We ran DFT-LDA on Nb3Ru in Fm-3m and found that its cell volume is 255.2 Å³, its number of atoms in the cell is 16 and its volume per atom is 15.95 Å³.
When WReSe4 in Pmmn is calculated with r2SCAN+D3(BJ), the unit-cell volume (Z = 2) is 244.8 Å³ and the volume per atom is 20.40 Å³.